{"formula": "Ga₂Nb", "sg": "I4₁/amd, no. 141", "case": "(116) surface", "xc": "RPBE", "adsorption energy of H by RPBE [eV]": -0.23, "adsorption energy of N by RPBE [eV]": -0.73, "adsorption energy of H less that of N by RPBE [eV]": 0.501}